Crystal	Space group	Theory	Distance to the convex hull [meV per atom]	Atomization energy per atom [eV per atom]	DOS at EF [per eV per atom]	Band value of the electronic specific heat coefficient [mJ/(mol K²)]	ρ_calc [g/cm3]	Formation enthalpy with spin-orbit coupling [eV per atom]
Ca2Au2Al	C2/c, No. 15	DFT (r2SCAN)	53	3.66	0.54	6.30	7.14	-0.758